DFT results

Formula, Space group, Case, Theory, Remark, Specific surface energy [J/m^2], observed
(10-10)-oriented NbV2 surface, P63/mmc, 4.4 Å slab, HSE12s, doubtful: it includes the strain energy of another functional's geometry, 2.97, -
(012)-oriented RuBe3 surface, Pmmn, -, r2SCAN, -, 2.67, -
(100)-oriented MgAu2O4 surface, I41, -, r2SCAN, -, 1.14, -
(101)-oriented LaAuO surface, P4/nmm, 10.6 Å slab, PBEsol, -, 0.67, -
K3Pd8Hg, P63/mmc, (10-10) surface, r2SCAN, -, 0.76, -
(110)-oriented LaZnSi surface, I41md, 7.5 Å slab, HISS, doubtful: it includes the strain energy of another functional's geometry, 1.21, -
(10-11)-oriented Ru2B3 surface, P63/mmc, terminated by B over B and RuB, r2SCAN, -, 3.00, -
(100)-oriented Ru2Rh3Pt4 surface, C2/m, 5.5 Å slab, optB88-vdW, doubtful: it includes the strain energy of another functional's geometry, 2.90, -
ScTi3N3, Pm-3m, (100) surface, r2SCAN, -, 1.50, -
(10-1)-oriented Ca2Bi2O2S3 surface, C2/m, terminated by Ca over O, r2SCAN, -, 0.45, -
(110)-oriented K2MoO2F4 surface, Cm, -, r2SCAN+rVV10, -, 0.34, -
(0001)-oriented magnesium hafnate surface, R3c, -, r2SCAN, may be polar, 1.93, -
(100)-oriented Sr2ZnGe2O7 melilite surface, -, terminated by a half layer of ZnO over O, r2SCAN, -, 1.22, -
(111)-oriented LiPdGa2 surface, Fm-3m, -, r2SCAN, -, 0.85, -
(01-12)-oriented rhombohedral Mn5Al8 surface, -, -, r2SCAN, -, 1.59, -
(210)-oriented rock salt sodium chloride surface, Fm-3m, -, r2SCAN+rVV10, -, 0.40, "NaCl (Fm-3m): surface energy 0.3 J/m² (in air, splitting)"